First-principles data

Within r²SCAN, 6H-BaTcO3 [P63/mmc] is found to have a unit cell volume of 406.8 Å³ and a number of atoms in the cell of 30.
CuGa2O3(OH) [P21/c] was studied in r2SCAN+D4, where its unit cell volume (Z = 4) equals 311.0 Å³ and its volume per atom equals 9.720 Å³.
Within r2SCAN+U, AgFeOF2 [Pmma] is found to have a unit cell volume (10 atoms) of 120.6 Å³ and a volume per atom of 12.06 Å³.
Within r²SCAN, Hf2ZrGe2 [P4/mbm] is found to have a unit cell volume of 189.9 Å³ and a number of formula units Z of 2.
MnFe2Ga3 [Cmmm] was studied in PBEsol, where its unit cell volume equals 149.6 Å³ and its number of formula units Z equals 2.
Within PET-OMAD-S (machine-learned potential), Ge3Sn6C [R3m] is found to have a unit cell volume (hexagonal axes, 30 atoms) of 809.0 Å³ and a volume per atom of 26.97 Å³.
Within MACE-MPA-0 (machine-learned potential), LaPdAl [P-6m2] is found to have a unit cell volume of 70.83 Å³ and a number of formula units Z of 1.
LiVCl6 [R-3] was studied in r2SCAN+rVV10, where its unit cell volume (hexagonal axes, 24 atoms) equals 506.4 Å³ and its volume per atom equals 21.10 Å³.
Cs2SnCl4I2 [I4/mmm] was studied in revTPSS, where its unit cell volume (Z = 2) equals 684.5 Å³ and its volume per atom equals 38.03 Å³.
Li3TeI [R3m] was studied in PBE, where its unit cell volume (hexagonal axes, Z = 3) equals 414.6 Å³.
CsGd2CuS4 [Cmcm] was studied in PBE+U, where its unit cell volume equals 807.4 Å³, its number of formula units Z equals 4 and its volume per atom equals 25.23 Å³.
Within HSE06, Ga2AlNSb2 [P3m1] is found to have a unit cell volume of 137.7 Å³ and a number of atoms in the cell of 6.
Within PW91, Ba2ZrTiO6 [P4mm] is found to have a unit cell volume of 142.9 Å³ and a number of formula units Z of 1.
Within r²SCAN, Y5Ir2Au [I4/mcm] is found to have a unit cell volume (32 atoms) of 782.7 Å³ and a volume per atom of 24.46 Å³.
TiZrAg [I4mm] was studied in optPBE-vdW, where its unit cell volume (6 atoms) equals 116.8 Å³ and its volume per atom equals 19.46 Å³.
hexagonal Ni2P was studied in r²SCAN, where its unit cell volume (Z = 3) equals 98.01 Å³ and its volume per atom equals 10.89 Å³.
Ti4Cu2Au3C3 [P6_3/mmc] was studied in r²SCAN, where its unit cell volume (Z = 2) equals 316.1 Å³ and its volume per atom equals 13.17 Å³.
Within r²SCAN, Zr2Ga6H [I4/mmm] is found to have a unit cell volume (18 atoms) of 282.2 Å³ and a volume per atom of 15.68 Å³.
Within SevenNet-l3i5 (machine-learned potential), TiVC2 [P4/mmm] is found to have a unit cell volume (4 atoms) of 38.22 Å³.
Y2ScInN4 [Fmmm] was studied in PET-OMat-S (machine-learned potential), where its unit cell volume equals 866.3 Å³ and its number of atoms in the cell equals 64.
Cu3In [P6_3/mmc] was studied in r²SCAN, where its unit cell volume (8 atoms) equals 111.0 Å³.
Within r²SCAN, Pd3Pt5Au4 [P4/mmm] is found to have a unit cell volume (12 atoms) of 190.9 Å³.
Within r2SCAN+D3(BJ), C6H14P4O4Te2 [P-1] is found to have a unit cell volume of 406.0 Å³ and a number of formula units Z of 1.
In4Al2O9 [Cmcm] was studied in r²SCAN, where its unit cell volume (60 atoms) equals 698.4 Å³.